Simulation summary

iridarsenite (IrAs2) [P21/c] by r²SCAN → B/G 1.51, longitudinal speed of sound 5.43 km s⁻¹, shear sound velocity 3.22 km s⁻¹, average sound velocity 3.57 km s⁻¹, Debye temperature (ΘD) 408 K, minimum phonon thermal conductivity 0.97 W/m-K
Hf0.5Mg0.5Rh [Pm-3m], random mixed crystal by r²SCAN → cell volume per atom 16.0 Å3/atom
ZnCd2Te3 [Cc] by r2SCAN+rVV10 → energy above the convex hull 4 meV per atom, cohesive energy per atom 2.49 eV atom⁻¹, ρ 5.77 g/cc, ΔEf with SOC -0.510 eV atom⁻¹
a-La0.5Nb0.37Ta0.13O2 by r2SCAN+rVV10 (remark: a learned potential made the glass) → mass density 6.016 g/cc, elastic modulus (E) 76.5 GPa, mean cationic coordination number ⟨CN⟩ 6.58, mean bond length 2.278 Å, per-atom formation energy -3.38 eV atom⁻¹
bixbyite In2O3 [Ia-3], Ga-F pair (Ga_In–F_i) by HSE06 (remark: Ga_In–F_i can rearrange into a lower defect; F_i can rearrange into a lower defect) → association energy for Ga_In⁰ + F_i⁰ -> (Ga_In-F_i)⁰ (positive if bound) 0.37 eV, association energy for Ga_In⁰ + F_i¹⁻ -> (Ga_In-F_i)¹⁻ (positive if bound) 0.16 eV
IrBaRb2O5 [Immm] by r²SCAN → valence-band separation Ev1 − Ev2 within the VBM spin channel 0.15 eV
Cu8Co [I4/mmm], on the lattice of CoNi8 by EAM (force field) → min. optical phonon freq. at Γ (imag. as negative) 171.4 cm⁻¹
Al2MnB2 [P4/mbm] by HSE06 (remark: doubtful) → min. optical phonon freq. at Γ (imag. as negative) 226.9 cm⁻¹
SnPdZr(100) surface [Pnma], 13.0 Å film by PBEsol → average nearest-neighbour interatomic distance 2.724 Å, film thickness measured between the outermost atomic centers 12.06 Å, minimum atomic pair distance r_min 2.619 Å
CoZr2B6 [Pbam] by r²SCAN → average partial charge on zirconium by Bader partitioning 1.78 e, average partial charge on cobalt by Bader partitioning 0.25 e, average partial charge on boron by Bader partitioning -0.64 e
Sr2SnO2Se2 [C2/m], at 300 K by r²SCAN → a-axis lattice thermal conductivity 3.7 W/m-K, κL along b 4.3 W/m-K, lattice thermal conductivity along the c axis 2.9 W/m-K
ordered InAs0.75P0.25(310) surface [P-43m] by r2SCAN+rVV10 → surface energy 0.87 J/m2